Computed values

rhombohedral FeF₃; r2SCAN+rVV10 (remark: without scattering by spins); lattice thermal conductivity along a at 300 K by the Boltzmann equation in r2SCAN 6.48 W/(m K); lattice thermal conductivity along b at 300 K by the Boltzmann equation in r2SCAN 6.48 W/(m K); lattice thermal conductivity along c at 300 K by the Boltzmann equation in r2SCAN 10.13 W/(m K); mean lattice thermal conductivity with one isotope of each element at 300 K by the Boltzmann equation in r2SCAN 7.71 W/(m K); lattice thermal conductivity in its best direction at 300 K by the Boltzmann equation in r2SCAN 10.13 W/(m K)
LuCuZnAs₂ in P2/m; r2SCAN (remark: without scattering by electrons); lattice thermal conductivity along a at 300 K by the Boltzmann equation in r2SCAN 3.02 W/(m K); lattice thermal conductivity along b at 300 K by the Boltzmann equation in r2SCAN 3.00 W/(m K); lattice thermal conductivity along c at 300 K by the Boltzmann equation in r2SCAN 1.75 W/(m K); mean lattice thermal conductivity with one isotope of each element at 300 K by the Boltzmann equation in r2SCAN 2.59 W/(m K); lattice thermal conductivity in its best direction at 300 K by the Boltzmann equation in r2SCAN 3.02 W/(m K)